## TaW8Pt (P4/nmm, tetragonal), (001)-oriented surface
r2SCAN results
remark: on (001), next to Pt
barrier to splitting gaseous H2O in r2SCAN: 0.17 eV
barrier to splitting adsorbed H2O in r2SCAN: 0.74 eV
transition-state energy for splitting H2O in r2SCAN: 0.17 eV
energy of H2O's fragments side by side in r2SCAN: -0.61 eV

## ScZr3N4 (Pm-3m, cubic), (100)-oriented surface
r2SCAN results
remark: on the ScZrN2 side of (100), with the saddle 0.56 eV below the gas
barrier to splitting gaseous H2O in r2SCAN: 0.00 eV

## Ac2Pd5Au (P4/mmm), (112) surface
r2SCAN results
remark: on (112), with the saddle 0.45 eV below the gas
barrier to splitting gaseous H2O in r2SCAN: 0.00 eV